| compound | symmetry | theory | result |
|---|---|---|---|
| NaCl | F-43m | r²SCAN+rVV10 | volume of the conventional unit cell (8 atoms) 231.2 Å³; volume per atom 28.90 Å³ |
| pyrite iridium dioxide | - | MS-PBEl | volume of the conventional unit cell 117.9 Å³; number of formula units Z 4; volume per atom 9.825 Å³ |
| Au2Ta12N11 | P63/mmc, hexagonal | r²SCAN | volume of the conventional unit cell (Z = 2) 577.5 Å³ |
| ScFe2Ge2 | I4/mmm, tetragonal | r²SCAN | volume of the conventional unit cell 155.2 Å³; number of formula units Z 2; volume per atom 15.52 Å³ |
| Mn3Co2Te6 | R-3 | PBEsol | volume of the conventional unit cell (hexagonal axes, 33 atoms) 653.6 Å³ |
| AlNbO4 (aluminium niobate) | P2/c, monoclinic | r²SCAN | volume of the conventional unit cell (Z = 2) 120.3 Å³ |
| RbGd2CuTe4 | Cmcm, orthorhombic | r²SCAN+rVV10 | volume of the conventional unit cell (32 atoms) 1029 Å³ |
| scheelite-type lead(II) tungstate | I41/a, tetragonal | PBEsol | volume of the conventional unit cell (24 atoms) 354.4 Å³ |
| MgNbPtCu | F-43m | r²SCAN | volume of the conventional unit cell 249.1 Å³; number of formula units Z 4 |
| BaZnMo2O8 | P-3m1, trigonal | r²SCAN | volume of the conventional unit cell (Z = 1) 202.3 Å³ |
| Ba2LaTaO6 | P21/c | PBE | volume of the conventional unit cell (Z = 2) 328.8 Å³ |
| Li2AgSn | F-43m | r²SCAN+SOC | volume of the conventional unit cell 279.9 Å³; number of formula units Z 4 |
| LaLuAl2O6 | P4/mmm | SevenNet-0 (machine-learned potential) | volume of the conventional unit cell (10 atoms) 104.9 Å³ |
| delafossite copper(I) aluminate | R-3m, rhombohedral | rigid-ion Morse (force field) | volume of the conventional unit cell (hexagonal axes) 118.1 Å³; number of formula units Z 3; volume per atom 9.840 Å³ |
| zinc-blende SiGe | F-43m | r²SCAN | volume of the conventional unit cell 170.4 Å³; number of formula units Z 4 |
| BaAg4O3 | P-1, triclinic | r²SCAN | volume of the conventional unit cell 1369 Å³; number of atoms in the cell 80 |